DFT results

crystal	space group	theory	unit cell volume [Å³]	number of formula units Z	volume per atom [Å³]
Ba1 Fe2 P4 Rh2 Sr1	C222	SevenNet-0 (machine-learned potential)	374.8	2	18.74